{"compound": "ThAuIn", "space_group": "P63mc", "method": "DFT (PBE)", "magnetic moment per formula unit [μB]": 0.00}
{"compound": "Pb2ZnTeO6", "space_group": "R-3", "method": "r2SCAN meta-GGA", "magnetic moment per formula unit [μB]": 0.00}
{"compound": "Fe2Co3Ni3", "space_group": "Pmc21", "method": "DFT-LDA", "remark": "another spin order may be lower", "magnetic moment per formula unit [μB]": 11.35}
{"compound": "Ba2EuCaMg2", "space_group": "I4/mmm", "method": "DFT (PBEsol)", "remark": "not the ground state", "magnetic moment per formula unit [μB]": 7.75}
{"compound": "ZnSiO3", "space_group": "I-4m2", "method": "r2SCAN meta-GGA", "magnetic moment per formula unit [μB]": 0.00}
{"compound": "MgZrSe3", "space_group": "C2/m", "method": "r2SCAN+rVV10", "magnetic moment per formula unit [μB]": 0.00}
{"compound": "MoNiP8", "space_group": "P-31c", "method": "DFT (PBEsol)", "magnetic moment per formula unit [μB]": 0.00}
{"compound": "NiPd4", "space_group": "I4/mmm", "method": "r2SCAN meta-GGA", "remark": "the magnetic order is undecided", "magnetic moment per formula unit [μB]": 2.16}